Simulation summary

With PBEsol+DMFT, we obtain for Zr4NiS8 (C2/m, No. 12) an electronic heat capacity coefficient γ of 11.87 mJ/(mol K²).
With PBEsol+DMFT, we obtain for Ni4Zn3Al (I4/mmm, No. 139) an electronic heat capacity coefficient γ of 7.880 mJ/(mol K²).